Computed values

formula & symmetry & system & functional & strong-absorption onset (α = 10 μm⁻¹) [eV] & reflectivity R(λ = 589 nm) [%] & n(589 nm) & Im(ñ) at 589 nm & n(193 nm) & Im(ñ) at 193 nm & experiment \\
\hline
LaY5Sc2O12 & P1 & at 9 GPa & HSE06 & 6.684 & 10.17 & 1.937 & 0.000 & 2.481 & 0.009 & - \\
RbAlS2 & Immm & - & HSE06 & 5.516 & 9.398 & 1.884 & 0.000 & 2.753 & 0.643 & - \\
strontium oxide & P63/mmc, No. 194 & - & MS0 & 4.379 & 10.49 & 1.958 & 0.000 & 1.849 & 1.018 & SrO (rock-salt, Fm-3m): refractive index 1.87 (at 589 nm) \\
Ba4Sr4CuAg3Sb4 & P-43m, No. 215 & - & r2SCAN & 0.729 & 36.17 & 2.896 & 1.724 & 0.918 & 1.392 & - \\
LaTaN2O & Fmmm, No. 69 & initial symmetry C2/m & r2SCAN & 1.827 & 30.92 & 3.339 & 0.713 & 2.228 & 1.079 & - \\
K2TiBr4I2 & C2/m, No. 12 & at p = 1.5 GPa & HSE06 & 2.430 & 17.91 & 2.467 & 0.003 & 1.943 & 0.515 & - \\
AuGaOS & P21/c, No. 14 & - & mBJ & 3.690 & 16.13 & 2.342 & 0.000 & 2.017 & 1.455 & - \\
BaAlInPo4 & I222, No. 23 & - & HSE06 & 2.214 & 34.87 & 3.873 & 0.196 & 1.333 & 2.090 & - \\
SiC2N4 & Pn-3m, No. 224 & (111) in-plane biaxial strain of +3.6% & evGW@r2SCAN & 8.224 & 4.150 & 1.512 & 0.000 & 1.715 & 0.000 & - \\
ordered CuAl0.5Ga0.5S2 & I-4, No. 82 & SL with (m, n) = (1, 1) & PBEsol+D3(BJ) & 2.333 & 28.74 & 3.301 & 0.177 & 2.325 & 1.894 & - \\